Calculated properties

orthorhombic Pt5Ag3 intermetallic (#38) was studied in r2SCAN meta-GGA (remark: metallic, and in good metals electrons carry most of the heat), where its B/G ratio equals 3.40, its longitudinal wave velocity equals 3.99 km s⁻¹, its vt equals 1.84 km s⁻¹, its average elastic wave velocity vm equals 2.07 km s⁻¹, its characteristic Debye temperature Θ equals 245 K and its minimal lattice thermal conductivity (k_min) equals 0.68 W/m·K. Within r2SCAN meta-GGA, tetragonal MgCu5In2 intermetallic (#123) is found to have a ⟨ε2^inter⟩ (800–2500 nm) of 7.8. tetragonal Ti2FeB2 (titanium iron boride) (#127) was studied in r2SCAN meta-GGA, where its elastic modulus c11 equals 471 GPa, its elastic modulus c12 equals 100 GPa, its elastic modulus c13 equals 120 GPa, its elastic modulus c33 equals 392 GPa, its elastic modulus c44 equals 217 GPa and its elastic modulus c66 equals 203 GPa. Nb on In's site in InNbO4 (C2/m) was studied in HSE06 hybrid DFT (remark: further charges may be stable), where its ε(2+/+) − Ev equals 3.68 eV, its Ec − ε(2+/+) equals 1.38 eV, its ε(+/0) − Ev equals 4.07 eV, its Ec − ε(+/0) equals 0.98 eV, its ε(0/-) − Ev equals 4.52 eV and its Ec − ε(0/-) equals 0.53 eV. Within r2SCAN meta-GGA, trigonal Ba3Lu2UO9 (barium lutetium uranium oxide) (#164) is found to have a main component Vzz of the EFG tensor at Lu of 0.76 ×10²¹ V/m², a Lu-site field-gradient asymmetry parameter of 0.00, a magnitude of CQ(Lu) of 64.1 MHz, a highest zero-field quadrupole resonance frequency of the Lu nuclei of 13.7 MHz, a main component Vzz of the EFG tensor at U of -1.09 ×10²¹ V/m² and a U-site field-gradient asymmetry parameter of 0.00. hexagonal Y3Mg3Pt2Ga intermetallic (#189) was studied in r2SCAN meta-GGA, where its partial DOS of Y 4d states at EF per eV and Y atom equals 1.06, its partial DOS of Pt 5d states at EF per eV and Pt atom equals 0.19, its partial DOS of Ga 4s states at EF per eV and Ga atom equals 0.028 and its partial DOS of Ga 4p states at EF per eV and Ga atom equals 0.80. Within r2SCAN meta-GGA, α-CaF2 (uniaxially strained by +0.5% along [111]) is found to have an electron effective mass m* of 0.56 m₀. Within r²SCAN, against HSE06's band edges, a Be interstitial in tetragonal CuInSnSe4 (copper indium tin selenide) (#82) is found to have a donor ionization energy ΔED from the conduction band edge of 0.34 eV and an ionization energy of the deepest defect level, measured from the nearer band edge of 0.34 eV. hexagonal ordered CeI1.5Cl1.5 (#174) was studied in r²SCAN+U shifted to the HSE06 gap, where its refractive index perpendicular to the c axis at 589 nm equals 2.06 and its nc(589 nm) equals 2.11. tetragonal Ba2MgPt3Ge4 (barium magnesium platinum germanide) (#115) was studied in r2SCAN meta-GGA, where its volume-normalized absorption cross section of a small nanosphere in water (400–700 nm) equals 26 μm²/μm³ and its volume-normalized absorption cross section of a small nanosphere in water (700–1350 nm) equals 7.0 μm²/μm³. TiTaCd2 (P4/mmm) was studied in BLYP, where its DOS within ~0.2 eV of EF equals 0.875 states/eV per atom, its mean magnitude of the group velocity on the Fermi surface equals 3.774 10⁵ m/s, its spin polarisation of the electronic states near the Fermi level equals -5.56 % and its largest local magnetic moment (spin contribution) equals 0.806 Bohr magnetons. trigonal HgNiOsO6 (mercury nickel osmium oxide) (#149) was studied in r²SCAN+U, where its largest sphere-integrated spin magnetisation equals 1.59 Bohr magnetons. Within r2SCAN meta-GGA, tetragonal SrNiSn3 intermetallic (#107) is found to have an electronic density of states N(EF) with SO coupling of 0.33 per eV per atom. Within r2SCAN meta-GGA, trigonal Ir7RhNi2 intermetallic (#156) is found to have a DOS within ~0.2 eV of EF of 1.308 states/eV per atom. Within r2SCAN meta-GGA, tetragonal Mg3ZrPt4 intermetallic (#123) is found to have a Zr-projected spin moment magnitude from a calculation with spin-orbit coupling of 0.26 Bohr magnetons. Within r²SCAN with spin–orbit coupling, C16H19BrO3S (P-1) is found to have a spin splitting of the valence band of 0.00 meV, a valence-band spin-splitting coefficient α of 0.00 eV Å, a spin-splitting energy ΔE (CB) of 0.00 meV and a spin-splitting strength α in the conduction band of 0.00 eV Å. Within r²SCAN+U, Mn2Pd3O8 (C2/m) is found to have a mean force-constant self-term for Mn of 131 N/m, a mean force-constant self-term for Pd of 592 N/m and a mean force-constant self-term for O of 214 N/m. Within r²SCAN+rVV10, a stack of two ScOBr monolayers is found to have a W_sep of 0.216 J/m2, a shear stiffness of 14.8 GPa/nm and a vdW gap between facing atomic planes of 2.87 angstrom. Within r2SCAN meta-GGA, tetragonal ZrSnO4 (zirconium tin oxide) (#119) (remark: doubtful) is found to have a lattice thermal conductivity in the c direction at 300 K of 11.77 W/m·K. tetragonal RbLa9Ir4O24 (rubidium lanthanum iridium oxide) (#87) was studied in r2SCAN meta-GGA, where its bulk modulus B0 equals 129 GPa. Within the study of a defect in HSE06 (on r²SCAN's structures), S vacancy in PbHfS3 (Pnma) is found to have a donor level below the CBM (HSE06) of 0.65 eV and an energy distance from the anion vacancy's deepest charge transition level to the closer band edge with the HSE06 hybrid functional of 0.73 eV. the orthorhombic PdRb2Cl3I (110) surface (#38) (10.3 Å thick) was studied in r²SCAN+rVV10, where its surface ionization potential (IP) equals 5.25 eV. monoclinic Mg4Mo2O9 (magnesium molybdenum oxide) (#15) was studied in r²SCAN+U, where its elastic modulus c11 equals 294 GPa, its elastic modulus c12 equals 117 GPa, its elastic modulus c13 equals 93.0 GPa, its elastic modulus c22 equals 268 GPa, its elastic modulus c23 equals 86.3 GPa and its elastic modulus c33 equals 255 GPa. Within r²SCAN with HSE06 band edges, a-ZrO2 covered by largely disordered AlTl (remark: a learned potential made the glass; doubtful) is found to have a hole barrier height of 4.275 eV.